Simulation summary

Compound	Symmetry	Case	Method	Heat-carrier mean free path (median) [nm]	Median velocity of the phonons responsible for heat conduction [km s⁻¹]	Median relaxation time τ of the heat carriers [ps]
monoclinic Cr$_{2}$FeSeS$_{3}$	Cm, #8	at 300 K	r2SCAN	25	3.0	7.1
MgTiSiO5	Cc	at 300 K	r2SCAN	15	3.8	3.2
monoclinic LiGeTaO$_{5}$	P2$_{1}$/c, #14	at 300 K	r2SCAN	30	2.8	9.0
Na3InCl6	P-31c	at 300 K	r2SCAN+rVV10	15	1.6	8.1
sphene (calcium titanium silicate)	C2/c, #15	at 300 K	r2SCAN	3.5	3.5	1.2
SrGeSe2	Pmc21	at 600 K	r2SCAN+rVV10	5.9	1.9	3.1
orthorhombic InAsSe	Pnma, #62	at 600 K	r2SCAN+rVV10	22	1.7	13
orthorhombic Cs$_{2}$Se$_{3}$	Cmc2$_{1}$, #36	at 300 K	r2SCAN+rVV10	12	1.2	9.4
melilite-type Be$_{2}$Y$_{2}$GeO$_{7}$	-	at 300 K	r2SCAN	55	4.0	12
monoclinic BiLuO$_{4}$	C2/c, #15	at 600 K	r2SCAN	6.0	2.4	2.5
tetragonal lutetium pyrogermanate	P4$_{1}$2$_{1}$2, #92	at 300 K	r2SCAN	52	2.6	16
O3-potassium chromite	-	at 300 K	r2SCAN+U	24	3.9	7.0
BaFe2O4	Cmc21	at 300 K	r2SCAN+U	40	2.5	13
manganese aluminate spinel	Fd$\bar{3}$m, #227	at 300 K	r2SCAN+U	58	4.1	11
L12 AgPt$_{3}$	Pm$\bar{3}$m, #221	at 300 K	r2SCAN	12	1.7	5.8
rhombohedral GaCdSbSe	R3m, #160	at 600 K	r2SCAN+rVV10	46	2.0	25